First-principles data

crystal, space group, system, experiment, method, remark, electron effective mass [electron masses]
BaSrBiSbO6, No. 2, -, -, r²SCAN, -, 0.42
Tl2Cu2ZrS4, No. 12, -, -, r²SCAN, -, 0.60
Ba2AlNbO6 (barium aluminum niobate), No. 225, -, -, HSE06, doubtful, 0.97
TmSc2In3Se6, C2/m, -, -, r2SCAN+rVV10, -, 1.00
Cs2NaBiBr6, No. 225, -, -, r2SCAN+rVV10, -, 0.47
Zn2SnGeO6, No. 146, -, -, v2-sregTM, -, 0.21
CsPO2S, No. 14, -, -, r²SCAN, -, 0.46
BaMnAs2O8, C2/m, -, -, r²SCAN, doubtful, 1.77
NaCmMo2O8, No. 82, -, -, r²SCAN, -, 2.30
Sb2S2Se, No. 166, -, -, HLE17, -, 0.24
SnGeSi4, No. 8, -, -, LDA, -, 0.25
Th2CBr3, No. 12, -, -, r2SCAN+rVV10, -, 2.50
tetragonal barium titanium oxide, No. 99, -, electron mass = 6.5 m_e (n-type), r²SCAN, -, 0.72
Rb2CuVS4, No. 70, -, -, r2SCAN+rVV10, -, 3.70
K5LiBr6, No. 12, -, -, r2SCAN+rVV10, -, 0.39
HgCo(SCN)4 (mercury(II) tetrathiocyanatocobaltate(II)), No. 82, -, -, r²SCAN, -, 5.90
CoTeO4, P21/c, -, -, r2SCAN+U, -, 0.43
Na2Sr3Cl8, No. 12, -, -, r2SCAN+rVV10, -, 0.46
Rb2AlH5, No. 123, -, -, HLE16, -, 0.56
Cs2PtI2Cl4, No. 139, -, -, r2SCAN+rVV10, -, 0.07
RbIn5Br6, No. 12, -, -, r2SCAN+rVV10, -, 0.41
BaRaSe2, No. 47, 3:3 superlattice, -, PBEsol, doubtful, 0.41
face-centered cubic argon, -, under 3 GPa pressure, "Ar (solid, Fm-3m) at ambient pressure: electron mass = 0.45 m_e (from Wannier series of methyl iodide impurity, impurity absorption spectra)", vdW-DF3-opt2, -, 0.48
K3Cu3Nb2S8, No. 15, -, -, r2SCAN+rVV10, -, 4.20